[r²SCAN] YCo2NiB in P4/mmm: colour parameter L* = 75, CIELAB a* (+ red, − green) = -1, CIE b* = 3, chroma C* = 3